Calculated properties

Calculations on Na$_5$BiO$_5$ (C2/m, No. 12) with r²SCAN shifted to the HSE06 gap yield a theoretical excess of the optical onset over the energy gap of 0.48 eV, a direct absorption onset at α = 10 μm⁻¹ of 3.26 eV, an α at 589 nm (direct transitions only) of 0.00 per μm and a theoretical maximum power conversion efficiency of a 0.5 μm thick solar cell from direct absorption of 4.6 %. Calculations on Tl$_2$ReBr$_2$Cl$_4$ (I4/mmm, No. 139) with r²SCAN+rVV10 yield an average partial charge on thallium by Bader partitioning of 0.78 e, an average partial charge on rhenium by Bader partitioning of 1.70 e, an average partial charge on bromine by Bader partitioning of -0.48 e and an average partial charge on chlorine by Bader partitioning of -0.58 e.